Calculated properties

DFT (r2SCAN) run on Ga2GeO4F2 [Pnma] finished: rms displacement at 298 K (O, a) = 0.072 Å, rms displacement at 298 K (O, b) = 0.068 Å, rms displacement at 298 K (O, c) = 0.076 Å, rms displacement at 298 K (F, a) = 0.097 Å, rms displacement at 298 K (F, b) = 0.091 Å, rms displacement at 298 K (F, c) = 0.091 Å